- Pnma Sb2S3(100) on R-3m Bi2GeTe4(0001): r²SCAN+rVV10 with HSE06 band edges valence band offset of the film with respect to the substrate -0.53 eV
- tetragonal CuBS2(110) with a hexagonal CaIn2P2(0001) overlayer: r²SCAN+rVV10 with HSE06 band edges valence band offset of the film with respect to the substrate 1.38 eV, conduction band offset of the film with respect to the substrate -0.216 eV
- cubic AlP(110) with a cubic La2Hf2O7(110) overlayer: r²SCAN+rVV10 with HSE06 band edges valence band offset of the film with respect to the substrate -2.21 eV, conduction band offset of the film with respect to the substrate 1.43 eV
- tetragonal MgGeAs2(001) with a tetragonal CdSnP2(100) overlayer, lattice match 3: r²SCAN+rVV10 with HSE06 band edges (remark: not checked against measurements) valence band offset of the film with respect to the substrate -0.14 eV, conduction band offset of the film with respect to the substrate -0.46 eV
- monoclinic Bi2Ti4O11(201) with a cubic ZnTe(110) overlayer: r²SCAN+rVV10 with HSE06 band edges valence band offset of the film with respect to the substrate 1.91 eV, conduction band offset of the film with respect to the substrate 0.386 eV
- F-43m ScPtSb(110) on P-4m2 Si3Ge(112) [diamond structure (110)]: r²SCAN+rVV10 with HSE06 band edges valence band offset of the film with respect to the substrate 0.48 eV, conduction band offset of the film with respect to the substrate 0.43 eV
- cubic ZnSe(100) with a cubic AgCl(100) overlayer, lattice match 2: r²SCAN+rVV10 with HSE06 band edges valence band offset of the film with respect to the substrate -1.08 eV, conduction band offset of the film with respect to the substrate -1.06 eV
- Fm-3m PbS(100) on P4/nmm PbBrF(001): r²SCAN+rVV10 with HSE06 band edges valence band offset of the film with respect to the substrate 3.40 eV, conduction band offset of the film with respect to the substrate 0.582 eV
- rhombohedral LaSb5O12(10-11) with a hexagonal CdS(10-10) overlayer: r²SCAN+rVV10 with HSE06 band edges valence band offset of the film with respect to the substrate 1.29 eV, conduction band offset of the film with respect to the substrate -1.22 eV
- P63/mmc BaAgP(10-10) on I-42m Cu2CdGeTe4(001): r²SCAN+rVV10 with HSE06 band edges valence band offset of the film with respect to the substrate 0.20 eV, conduction band offset of the film with respect to the substrate 0.40 eV
- rhombohedral RbSmS2(0001) with a hexagonal BN(0001) overlayer: r²SCAN+rVV10 with HSE06 band edges (remark: 4f levels left out) valence band offset of the film with respect to the substrate -3.27 eV, conduction band offset of the film with respect to the substrate -0.84 eV
- trigonal MgBr2(0001) with a hexagonal CdBr2(0001) [4H polytype] overlayer: r²SCAN+rVV10 with HSE06 band edges valence band offset of the film with respect to the substrate 0.103 eV, conduction band offset of the film with respect to the substrate -1.47 eV
- Pnma LaCrO3(100) on Fddd Ag2SO4(011): r²SCAN+rVV10 with HSE06 band edges valence band offset of the film with respect to the substrate 1.18 eV, conduction band offset of the film with respect to the substrate 2.42 eV
- P63mc KSnAs(10-10) on Pm-3m CsPbCl3(100): r²SCAN+rVV10 with HSE06 band edges valence band offset of the film with respect to the substrate 0.97 eV
- P63mc CdSe(10-10) on Pnnm OsSb2(101): r²SCAN+rVV10 with HSE06 band edges valence band offset of the film with respect to the substrate -0.93 eV, conduction band offset of the film with respect to the substrate -0.35 eV
- GaSe(0001) [P-6m2] with a rhombohedral AlF3(10-11) overlayer: r²SCAN+rVV10 with HSE06 band edges valence band offset of the film with respect to the substrate -8.42 eV, conduction band offset of the film with respect to the substrate 0.542 eV
- monoclinic Nb2O5(100) with a tetragonal Ba2ZnN2(110) overlayer: r²SCAN+rVV10 with HSE06 band edges valence band offset of the film with respect to the substrate 3.04 eV, conduction band offset of the film with respect to the substrate 0.12 eV
- orthorhombic ZnSiN2(010) with a tetragonal Ca3BN3(110) overlayer: r²SCAN+rVV10 with HSE06 band edges valence band offset of the film with respect to the substrate 1.07 eV, conduction band offset of the film with respect to the substrate -2.52 eV
- orthorhombic InVO4(011) with a tetragonal ZnSnP2(100) overlayer: r²SCAN+rVV10 with HSE06 band edges valence band offset of the film with respect to the substrate 2.69 eV, conduction band offset of the film with respect to the substrate -0.24 eV
- I-42m Ag2BaGeS4(001) on Fm-3m BaTe(100): r²SCAN+rVV10 with HSE06 band edges valence band offset of the film with respect to the substrate 0.366 eV, conduction band offset of the film with respect to the substrate -0.0513 eV
- tetragonal CaMoO4(001) with a tetragonal Ca3BN3(110) overlayer: r²SCAN+rVV10 with HSE06 band edges valence band offset of the film with respect to the substrate 4.05 eV, conduction band offset of the film with respect to the substrate 0.525 eV
- R3m InSe(0001) on F-43m GaAs(111)A, fit 2: r²SCAN+rVV10 with HSE06 band edges valence band offset of the film with respect to the substrate -1.33 eV, conduction band offset of the film with respect to the substrate -1.51 eV
- orthorhombic Ca3Ti2O7(100) with a tetragonal ZnSiAs2(100) overlayer: r²SCAN+rVV10 with HSE06 band edges valence band offset of the film with respect to the substrate 3.33 eV, conduction band offset of the film with respect to the substrate 0.987 eV
- R-3m RbYS2(11-20) on F-43m SiGe(110): r²SCAN+rVV10 with HSE06 band edges valence band offset of the film with respect to the substrate -2.25 eV, conduction band offset of the film with respect to the substrate -0.03 eV